Q: What does r2SCAN + spin-orbit coupling give for RbTl(SeO4)2 (space group R-3)?
A: The magnitude of the valence-band spin splitting is 0.00 meV, the k-linear spin-splitting coefficient of the valence band is 0.00 eV Å, the conduction-band spin splitting is 0.00 meV and the SOC-induced spin-splitting parameter α (conduction band) is 0.00 eV Å.

Q: What does r2SCAN + spin-orbit coupling give for In2SnSe4 (space group P-42m)?
A: The magnitude of the valence-band spin splitting is 98 meV, the conduction-band spin splitting is 0.00 meV and the SOC-induced spin-splitting parameter α (conduction band) is 0.18 eV Å.

Task: estimate the r2SCAN + spin-orbit coupling result for CsNa2AuO2 (space group Pnnm).
Answer: magnitude of the valence-band spin splitting 0.00 meV, k-linear spin-splitting coefficient of the valence band 0.00 eV Å, conduction-band spin splitting 0.00 meV and SOC-induced spin-splitting parameter α (conduction band) 0.00 eV Å

Q: What does r2SCAN + spin-orbit coupling give for Ba3Te2F2 (space group C2/m)?
A: The magnitude of the valence-band spin splitting is 0.00 meV, the k-linear spin-splitting coefficient of the valence band is 0.00 eV Å, the conduction-band spin splitting is 0.00 meV and the SOC-induced spin-splitting parameter α (conduction band) is 0.00 eV Å.

Task: estimate the r2SCAN + spin-orbit coupling result for FrTaSiS5 (space group P-1).
Answer: magnitude of the valence-band spin splitting 0.00 meV, k-linear spin-splitting coefficient of the valence band 0.00 eV Å, conduction-band spin splitting 0.00 meV and SOC-induced spin-splitting parameter α (conduction band) 0.00 eV Å

Task: estimate the r2SCAN + spin-orbit coupling result for C2H3N3O5SZn2 (space group Pnma).
Answer: magnitude of the valence-band spin splitting 0.00 meV, k-linear spin-splitting coefficient of the valence band 0.00 eV Å, conduction-band spin splitting 0.00 meV and SOC-induced spin-splitting parameter α (conduction band) 0.00 eV Å

Q: What does r2SCAN + spin-orbit coupling give for C10H6B2N4F4 (space group C2/m)?
A: The magnitude of the valence-band spin splitting is 0.00 meV, the k-linear spin-splitting coefficient of the valence band is 0.00 eV Å, the conduction-band spin splitting is 0.00 meV and the SOC-induced spin-splitting parameter α (conduction band) is 0.00 eV Å.

Task: estimate the r2SCAN + spin-orbit coupling result for RbAcSnS3 (space group P21/m).
Answer: magnitude of the valence-band spin splitting 0.00 meV, k-linear spin-splitting coefficient of the valence band 0.00 eV Å, conduction-band spin splitting 0.00 meV and SOC-induced spin-splitting parameter α (conduction band) 0.00 eV Å